With LDA, we obtain for MgPd₂SrZn [No. 119] a volume of the conventional unit cell (Z = 2) of 195.8 Å³. Calculations on CGeSiSn [No. 156] with PBEsol yield a conventional cell volume (Z = 1) of 73.60 Å³.